[r2SCAN+rVV10] amorphous (Ta2O5)0.431(Bi2O3)0.293(TiO2)0.276 (remark: a learned potential made the glass): amorphous limit of thermal conductivity (Cahill–Pohl) at 300 K = 0.68 W/(m K), Cahill–Pohl κ_min in the high-temperature limit = 0.72 W/(m K), longitudinal wave velocity = 3.63 km/s, shear sound velocity = 1.94 km/s
[r2SCAN+rVV10] amorphous Ge48Si12Se40 (at.%) (remark: a learned potential made the glass; its conductivities tend to be high): amorphous limit of thermal conductivity (Cahill–Pohl) at 300 K = 0.46 W/(m K), Cahill–Pohl κ_min in the high-temperature limit = 0.48 W/(m K), longitudinal wave velocity = 3.41 km/s, shear sound velocity = 1.98 km/s
[r2SCAN+rVV10] amorphous In19Si17Se64 (remark: a learned potential made the glass; its conductivities tend to be high): amorphous limit of thermal conductivity (Cahill–Pohl) at 300 K = 0.30 W/(m K), Cahill–Pohl κ_min in the high-temperature limit = 0.30 W/(m K), longitudinal wave velocity = 2.48 km/s, shear sound velocity = 1.36 km/s
[r2SCAN+rVV10] amorphous Hf39Zr36La25 oxynitride with 40% N (remark: a learned potential made the glass): amorphous limit of thermal conductivity (Cahill–Pohl) at 300 K = 0.87 W/(m K), Cahill–Pohl κ_min in the high-temperature limit = 0.96 W/(m K), longitudinal wave velocity = 4.97 km/s, shear sound velocity = 2.61 km/s
[r2SCAN+rVV10] amorphous Al77Hf17Sr6 oxide (remark: a learned potential made the glass): amorphous limit of thermal conductivity (Cahill–Pohl) at 300 K = 1.2 W/(m K), Cahill–Pohl κ_min in the high-temperature limit = 1.5 W/(m K), longitudinal wave velocity = 6.37 km/s, shear sound velocity = 3.46 km/s
[r2SCAN+rVV10] amorphous (ZrO2)0.683(Ta2O5)0.162(SiO2)0.12(Nb2O5)0.036 (remark: a learned potential made the glass): amorphous limit of thermal conductivity (Cahill–Pohl) at 300 K = 0.91 W/(m K), Cahill–Pohl κ_min in the high-temperature limit = 1.0 W/(m K), longitudinal wave velocity = 4.95 km/s, shear sound velocity = 2.58 km/s
[r2SCAN+rVV10] amorphous Ge50Zn40Al10 oxide (remark: a learned potential made the glass): amorphous limit of thermal conductivity (Cahill–Pohl) at 300 K = 0.96 W/(m K), Cahill–Pohl κ_min in the high-temperature limit = 1.1 W/(m K), longitudinal wave velocity = 5.08 km/s, shear sound velocity = 2.65 km/s
[r2SCAN+rVV10] amorphous Ge32Te50Se13S5 (at.%) (remark: a learned potential made the glass; its conductivities tend to be high): amorphous limit of thermal conductivity (Cahill–Pohl) at 300 K = 0.26 W/(m K), Cahill–Pohl κ_min in the high-temperature limit = 0.26 W/(m K), longitudinal wave velocity = 2.30 km/s, shear sound velocity = 1.24 km/s